Calculated properties

According to rev-vdW-DF2, Ca2Ba2IBr7 in Cm, no. 8 has a cell volume V of 924.7 Å³ and a number of formula units Z of 2.